DFT results

Within r2SCAN + spin-orbit coupling, holes in Bi2OS2 [P4/nmm] (remark: The undoped crystal's own electrons and holes change the coefficient by 10 μV/K or more up to 10¹⁸ per cm³ at 600 K and up to 10¹⁹ at 900 K, and the second set's often at heavier doping and lower temperature too. Those values, of which some even have their sign reversed, hang on the gap, and on giving electrons and holes the same relaxation time. r2SCAN usually makes a gap too narrow. HSE06 gives these bands a gap of 0.64 eV) is found to have a Seebeck coefficient at 600 K and a carrier concentration of 1e+18 cm⁻³ of 262 uV/K, a Seebeck coefficient at 600 K and a carrier concentration of 1e+19 cm⁻³ of 346 uV/K, a Seebeck coefficient at 600 K and a carrier concentration of 1e+20 cm⁻³ of 156 uV/K and a Seebeck coefficient at 600 K and a carrier concentration of 1e+21 cm⁻³ of 44 uV/K.
CsIn3F10 [Pmma] was studied in HSE06, where its theoretical band gap E_g equals 6.07 eV.
Within HSE06, AuBr2Cs [P4/nmm, tetragonal] is found to have an average volume per atom of 36.0 Å^3/atom.
Within HSE06, rutile GeO2 [P42/mnm, tetragonal] is found to have a smallest vertical energy difference, up to 5 eV, between the electron band and the next band near the conduction band edge in HSE06 of 4.18 eV.
La on Hf's site next to a vacancy of O in HfSiO4 [I41/amd] was studied in HSE06 (remark: shallow levels aren't counted), where its max. stable charge state equals 2 e and its lowest stable charge state q_min equals -3 e.
Mo4TiV3 [P4/mmm, tetragonal] was studied in r2SCAN, where its real part of the dielectric function at 633 nm equals -0.55 and its imaginary permittivity ε″ at 633 nm equals 28.
Mn2FeZn [P4/mmm] was studied in BEEF-vdW, where its net magnetization equals 1.65 μB per atom.
Within PET-OMAD-S (machine-learned potential), NiTi2 [I4/mmm, tetragonal] (+2.4% biaxial strain in the (001) plane) (remark: without LO-TO splitting) is found to have a maximum zone-center phonon frequency (no LO-TO splitting) of 313 cm⁻¹.
Within PBEsol, InO7Ti2Y [Imma, orthorhombic] is found to have a Hill shear modulus of 79.75 GPa, a VRH Young's modulus of 210.6 GPa, an isotropic Poisson ratio (VRH) of 0.320, an aggregate compressional wave velocity V_P of 7.424 km s⁻¹ and a transverse sound velocity v_t of the polycrystalline aggregate of 3.817 km s⁻¹.
a crystalline NbZrN2/amorphous HfSiO4 gate stack, with 7 interfacial O atoms per nm² was studied in r2SCAN (remark: a learned potential made the glass; this method failed its lab check), where its metal gate effective work function equals 5.107 eV.
an AsHf7O16(101) slab [P1, triclinic] was studied in r2SCAN, where its surface energy per unit area equals 1.20 J/m2.
O2RbSm [R-3m, rhombohedral] (+1.5% uniaxial strain along [0001]) was studied in PBEsol, where its density of states within about 0.2 eV of the Fermi energy equals 1.615 states/eV per atom, its avg. Fermi velocity v_F equals 0.528 10⁵ m/s, its spin polarization ratio near the Fermi energy equals 100 %, its largest local magnetic moment (spin contribution) equals 5.034 Bohr magnetons, its strain energy equals 1.272 meV per atom and its uniaxial normal stress (compression negative) equals 1.724 GPa.
AlFe4Ge [C2/m, monoclinic] was studied in r2SCAN+DMFT at 600 K with a fixed double counting, where its DMFT-calculated visible light transmission (VLT) through a 10 nm metal layer equals 26 %, its paramagnetic gap from the DMFT optics calculation equals 0.0 eV, its DMFT optical spectral weight below 0.5 eV relative to band theory equals 63 %, its optical absorption coefficient α at λ = 5000 nm (DMFT) equals 30.4 per μm, its DMFT-calculated reflectivity R at λ = 5000 nm equals 85 % and its solar-weighted absorptance of a smooth, flat surface from dynamical mean-field theory equals 41.3 %.
Ga4LiY [P-6m2, hexagonal] was studied in r2SCAN, where its real part of the dielectric function at 633 nm equals 4.2 and its imaginary permittivity ε″ at 633 nm equals 37.
Within r2SCAN, HP-LaPdSn is found to have a bare Drude plasma energy of 2.10 eV, a minimum principal-axis bare plasma energy ħω_p,min of 1.67 eV, a lowest plasmon energy of 12.97 eV, a solar absorptance of an opaque sample of 46 %, a T_vis of a 10 nm film of 24 % and a spectral extent of optical hyperbolicity of 0.00 eV.
Within r2SCAN+U, F6FeLi3 [Pna21, orthorhombic] is found to have a net magnetization of 0.58 T.
AlCrN2Ti4 [P-6m2, hexagonal] was studied in r2SCAN, where its net magnetization equals 0.39 μB per atom.
N-type carriers in Ag2GeO3 [Cmc21, orthorhombic] was studied in r2SCAN + spin-orbit coupling (remark: The undoped crystal's own electrons and holes change the coefficient by 10 μV/K or more up to 10¹⁸ per cm³ at 300 K, up to 10¹⁹ at 600 K and up to 10¹⁹ at 900 K, and the second set's often at heavier doping and lower temperature too. Those values hang on the gap, and on giving electrons and holes the same relaxation time. r2SCAN usually makes a gap too narrow. HSE06 gives these bands a gap of 1.18 eV), where its Seebeck coefficient at 900 K and a carrier concentration of 1e+18 cm⁻³ equals -149 uV/K, its Seebeck coefficient at 900 K and a carrier concentration of 1e+19 cm⁻³ equals -155 uV/K and its Seebeck coefficient at 900 K and a carrier concentration of 1e+20 cm⁻³ equals -131 uV/K.
BO5PYb [P3221, trigonal] was studied in r2SCAN, where its net magnetization equals 0.00 μB per atom.
Within r2SCAN, BaGa2MgNi [P4/mmm, tetragonal] is found to have a principal EFG component V_zz at the Ba site of -3.82 ×10²¹ V/m², an EFG asymmetry parameter η at the Ba site of 0.00, a size of the Ba NMR quadrupolar coupling C_Q of 21.8 MHz, a max. NQR freq. (Ba) of 10.9 MHz, a principal EFG component V_zz at the Mg site of -3.49 ×10²¹ V/m² and an EFG asymmetry parameter η at the Mg site of 0.00.
Within r2SCAN, a ReTiW2(110) slab [Immm, orthorhombic] is found to have a surface energy per unit area of 3.50 J/m2.
Within LDA, NiZnAs [F-43m] is found to have a density of states within about 0.4 eV of the Fermi energy of 0.410 states/eV per atom.
AgAl3As2Se2 [P-4m2, tetragonal] was studied in r2SCAN shifted to the HSE06 gap, where its refractive index perpendicular to the c axis at 589 nm equals 2.88 and its refractive index n_c at 589 nm equals 2.86.
Within r2SCAN+rVV10, the Pt3Sn(111)/Hf-terminated orthorhombic perovskite-structured SrHfO3(010) interface (remark: this method failed a lab check: a work of adhesion's change between two substrates) is found to have a work of interfacial separation per unit area of 1.21 J/m2, an interfacial work of adhesion (bounded above by 2γ of the metal) of 1.21 J/m2 and a wetting angle of 107 degrees.
the InP(110)/InSb(110) interface was studied in r2SCAN+rVV10, where its interface separation energy equals 0.64 J/m2, its closest atomic contact across the interface equals 2.55 Å and its interface dipole equals 0.31 eV.
Within r2SCAN, Dy4Ge6Rh7 [Im-3m, cubic] is found to have a DOS at E_F of 0.52 per eV per atom.
Within r2SCAN, AgCu4In [C2/m, monoclinic] (on the lattice of Au4AgIn) is found to have a lowest optical-branch frequency at the BZ center (negative for an imaginary mode) of -47.48 cm⁻¹.
Within r2SCAN with hybrid band edges, the amorphous Ho0.7Hf0.3O1.65–4H-SiC interface (remark: a learned potential made the glass; this method failed a lab check: barrier for electrons; 4f levels left out) is found to have a conduction band discontinuity (insulator relative to the semiconductor) of 0.225 eV.
GaRh3Y4 [Pmm2, orthorhombic] was studied in r2SCAN, where its bare Drude plasma energy equals 2.56 eV, its minimum principal-axis bare plasma energy ħω_p,min equals 1.84 eV, its lowest plasmon energy equals 12.58 eV, its plasmonic figure of merit −ε′/ε″ at 633 nm equals 0.24, its solar absorptance of an opaque sample equals 40 % and its T_vis of a 10 nm film equals 26 %.
NbO6ScSn [P42nm, tetragonal] (at 300 K) was studied in r2SCAN, where its ω at 50% κ_ph accumulation (100 nm grains) equals 107 cm⁻¹ and its ω at 90% κ_ph accumulation (100 nm grains) equals 248 cm⁻¹.
HfMgO6Sc2 [R-3, rhombohedral] was studied in HSE06+BSE, where its E_B of the lowest-lying direct exciton equals 0.922 eV, its optical gap (lowest bright exciton) equals 5.601 eV and its n_BSE(589 nm) equals 2.068.
Within r2SCAN, Ba2InZn2 [C2/m, monoclinic] is found to have a principal EFG component V_zz at the In site of -1.11 ×10²¹ V/m², an EFG asymmetry parameter η at the In site of 0.93, a size of the In NMR quadrupolar coupling C_Q of 20.8 MHz and a max. NQR freq. (In) of 3.21 MHz.